First-principles data

orthorhombic iodine trifluoride (space group Cmc21) by rVV10 (remark: doubtful: the cell's symmetry or starting geometry may have kept it from a lower structure) => average volume per atom 17.3 Å³ per atom
cubic ZnCu2Ti (space group F-43m) by DFT (r2SCAN) => average volume per atom 13.1 Å³ per atom